Compound; Symmetry; Method; Result
orthorhombic InGa2Al3N6; Amm2, no. 38; r2SCAN; "unit cell volume 267.4 Å³; number of formula units Z 2"
ZrOsTe; F-43m; r²SCAN+rVV10; "cell volume 251.0 Å³; number of formula units Z 4"
tetragonal SiO2; I4/mmm, no. 139; Vashishta (force field); "volume of the conventional unit cell 418.3 Å³; number of formula units Z 8; volume per atom 17.43 Å³"
Ta2Sn; I4/mmm; r2SCAN; "cell volume 113.8 Å³; number of formula units Z 2"
MgCdSe2; P-4m2; PBEsol; "cell volume (8 atoms) 217.0 Å³; volume per atom 27.12 Å³"
tetragonal Tm2Pd2In; P4/mbm, no. 127; r2SCAN; volume of the conventional unit cell (10 atoms) 217.0 Å³
MgVO3; Cmcm; PBEsol; "unit cell volume (Z = 4) 277.2 Å³; volume per atom 13.86 Å³"
trigonal In2SnTe3; P3m1, no. 156; r²SCAN+rVV10; unit-cell volume (6 atoms) 211.9 Å³
trigonal PbGe6Si; P3m1, no. 156; PBEsol; "conventional cell volume 194.9 Å³; number of formula units Z 1"
Ge2W; I4/mmm; HSE06; "volume of the unit cell 89.65 Å³; number of atoms in the cell 6"
orthorhombic ordered Pb2SnS2Te0.5Se0.5; Amm2, no. 38; PBE; "unit cell volume 710.9 Å³; number of atoms in the cell 24; volume per atom 29.62 Å³"
trigonal MgZnSSe; P3m1, no. 156; PET-MAD-S 1.6+D3(BJ) (machine-learned potential); "volume of the unit cell 179.2 Å³; number of formula units Z 2; volume per atom 22.40 Å³"
orthorhombic Rb2LiFeMo3O12; Pnma, no. 62; r²SCAN+U; unit cell volume (76 atoms) 1216 Å³
CsTlAg2Br4; I222; PET-OMat-S (machine-learned potential); unit-cell volume (16 atoms) 633.1 Å³
rhombohedral NbW2B6; R-3m, no. 166; rMS-RPBEl; cell volume V (hexagonal axes, 27 atoms) 242.3 Å³
CuAu2AsO4; P1; r2SCAN; "cell volume (8 atoms) 117.3 Å³; volume per atom 14.66 Å³"